First-principles data

r2SCAN+rVV10 predicts that Na2ZnGe2Se6 in I4/mcm has a highest lattice vibrational frequency of 318 cm-1, a first moment of the normalized phonon density of states of 146 cm-1, a TD derived from the average phonon frequency of 279 K, a maximum phonon gap width Δω_max of 39 cm-1, a zero-point energy (ZPE) of 27.1 meV/atom and a specific heat cv at 298 K of 0.356 kJ/(kg K).
r2SCAN with spin–orbit coupling predicts that hole transport in C16H11Cl4CsO6 in P-1 (remark: The holes are so heavy that they may hop rather than move in bands, which the calculation assumes) has a thermopower S with 1e+18 carriers/cm³ at 900 K of 760 uV/K, a thermopower S with 1e+19 carriers/cm³ at 900 K of 561 uV/K, a thermopower S with 1e+20 carriers/cm³ at 900 K of 362 uV/K and a thermopower S with 1e+21 carriers/cm³ at 900 K of 154 uV/K.